Calculated properties

compound  space group  method  result
KZnAs  P-6m2  r²SCAN+rVV10  theoretical density 3.84 g cm⁻³; cohesive energy of the solid 2.47 eV atom⁻¹
Nb4BAs3  R3m  PBEsol with the coupling to phonons  Sommerfeld constant γ 8.11 mJ/(mol K²)